According to r2SCAN, Pt1 Ti6 Zn1 (space group Pm-3, cubic) has a Drude plasma frequency of 2.06 eV, a square root of the mean-square Fermi velocity of 1.56 ×10⁵ m/s and an interconnect figure of merit ρλ of 19.9 ×10⁻¹⁶ Ω m².

According to PET-OMat-S (machine-learned potential), Au1 Co2 Sn1 (space group P4/mmm, tetragonal) (-2% biaxial strain in the (100) plane) has a ΔE vs. the undeformed cell of 9.447 meV atom⁻¹ and a mean in-plane normal stress in the tension-positive convention of -5.459 GPa.

According to r2SCAN+U, F6 Li1 Pu1 (space group R-3, rhombohedral) has an E above hull of 0.0 meV atom⁻¹ and a D$_{calc}$ of 5.50 g/cm3.

According to r2SCAN, Au4 Ca3 Ga2 In2 (space group P-3m1, trigonal) has a g(E$_{F}$) of 0.46 per eV per atom.

According to r2SCAN, Ca1 Pd7 (space group Fm-3m, cubic) has a Drude plasma frequency of 4.66 eV, a square root of the mean-square Fermi velocity of 2.99 ×10⁵ m/s and an interconnect figure of merit ρλ of 8.47 ×10⁻¹⁶ Ω m².

According to r2SCAN, ordered Ba$_{0.2}$Sr$_{0.8}$O (space group C2/m, monoclinic) has a heat of formation of -2.92 eV/atom.

According to BEEF-vdW, Au1 Rh1 V1 Zn1 (space group I-4m2, tetragonal) (on the lattice of TaRhAuZn) has a DOS within ~0.2 eV of E$_{F}$ of 1.005 states/eV per atom, an average v$_{F}$ of 2.342 10⁵ m/s, a spin polarisation near the Fermi level of 52.03 % and a maximum local spin moment of 1.692 Bohr magnetons.

According to r2SCAN+U, Ca2 Mn1 O5 Zn1 (space group Cmc2$_{1}$, orthorhombic) has an electron effective mass along a of 0.65 m₀ and an electron m* (∥ c) of 0.96 m₀.

According to r2SCAN+U+rVV10, V2O5 (space group Pnma) has a heat of formation of -2.24 eV/atom. As measured, V2O5 (Pmmn) has a formation enthalpy of -373 kcal/mol (298 K).

At the r2SCAN+rVV10 shifted to the HSE06 gap level, Cu1 Er1 Sr1 Te3 (space group Cmcm, orthorhombic) shows a long-wavelength limit of the optical refractive index n$_{∞}$ of 2.86, an ion-clamped dielectric constant of 8.19, a refractive index at 589 nm of 3.27, a long-wavelength Δn of 0.073, a refractive-index anisotropy at 589 nm of 0.029 and a direct absorption onset at α = 1 μm⁻¹ of 1.89 eV.

At the r2SCAN level, Lu1 O6 Sc1 Y2(001) (space group P2$_{1}$/c, monoclinic) (8.6 Å film) shows a surface EA of 2.30 eV.

According to optB88-vdW, Fe1 Ir7 (space group Fm-3m, cubic) (remark: not the ground state) has a DOS within ~0.2 eV of E$_{F}$ of 1.121 states/eV per atom, a spin polarisation near the Fermi level of 23.15 % and a maximum local spin moment of 2.558 Bohr magnetons.

At the MACE-MPA-0 (machine-learned potential) level, Al2 Ga5 In1 N4 P4 (space group P1, triclinic) shows a G$_{Hill}$ of 40.03 GPa, a Hill Young's modulus E$_{H}$ of 104.7 GPa, a highest Γ-point phonon frequency of the simulation cell of 502.3 cm-1, an enthalpy of mixing ΔH$_{mix}$ from the Cm end members In$_{3}$AlN$_{2}$P$_{2}$ and Ga$_{3}$AlN$_{2}$P$_{2}$ of 22.38 meV atom⁻¹, a Poisson's ratio ν$_{H}$ in the Hill approximation of 0.307 and an empirically estimated Vickers hardness of 6.045 GPa.

At the r2SCAN level, Ba1 Ca1 F6 Zn1 (space group Imma, orthorhombic) shows a theoretical energy gap of 5.53 eV.

According to r2SCAN, Mn1 S6 Sc2 Zr1 (space group R3, rhombohedral) has a m$_{e}$* (DOS) of 3.3 m₀, an effective density of states in the conduction band at room temperature of 1.5e+20 cm⁻³, an energy of the next same-spin conduction band above the lowest conduction band of 0.04 eV, an effective mass of a hole (m*$_{h}$) of 3.1 m₀, a hole DOS mass m$_{dh}$ of 4.3 m₀ and a 300 K effective density of valence-band states N$_{V}$ of 2.2e+20 cm⁻³.

According to r2SCAN, SrRhSi3 (space group I4mm) has an imaginary part of the interband dielectric function at 3 eV of 12 and an imaginary part of the interband dielectric function at 5 eV of 8.2.